First-principles data

Q: What does r²SCAN+rVV10 give for CdZrB2O6 (space group P312, No. 149)?
A: The unit cell volume is 110.1 Å³ and the number of formula units Z is 1.

Q: What does r²SCAN give for Cu5Zn (space group C2/m)?
A: The volume of the unit cell (Z = 2) is 141.1 Å³.